Simulation summary

Ca2Pd4InSi3 (calcium palladium indium silicide) [P-4m2, No. 115]
functional: r2SCAN
reflectance (450 nm): 58 %
reflectance (550 nm): 68 %
reflectance (633 nm): 66 %
reflectance (650 nm): 66 %

Ru2SbTe3 [Pm]
functional: r2SCAN
reflectance (450 nm): 47 %
reflectance (550 nm): 46 %
reflectance (633 nm): 46 %
reflectance (650 nm): 45 %

TaNiAs2 [Pnma]
functional: r2SCAN
reflectance (450 nm): 45 %
reflectance (550 nm): 46 %
reflectance (633 nm): 49 %
reflectance (650 nm): 50 %

Zr2AlSi (zirconium aluminum silicide) [Amm2, No. 38]
functional: r2SCAN
reflectance (450 nm): 47 %
reflectance (550 nm): 47 %
reflectance (633 nm): 46 %
reflectance (650 nm): 46 %

Sc6TeSe2S3 [C2/m]
functional: r2SCAN
reflectance (450 nm): 20 %
reflectance (550 nm): 43 %
reflectance (633 nm): 53 %
reflectance (650 nm): 54 %

MgRu2Ge (magnesium ruthenium germanide) [Cmcm, No. 63]
functional: r2SCAN
reflectance (450 nm): 50 %
reflectance (550 nm): 57 %
reflectance (633 nm): 59 %
reflectance (650 nm): 60 %

Zr9O2N4 [P-3c1, No. 165]
functional: r2SCAN
reflectance (450 nm): 41 %
reflectance (550 nm): 43 %
reflectance (633 nm): 49 %
reflectance (650 nm): 50 %

CrCo2Ru [P4/mmm]
functional: r2SCAN
reflectance (450 nm): 65 %
reflectance (550 nm): 67 %
reflectance (633 nm): 65 %
reflectance (650 nm): 64 %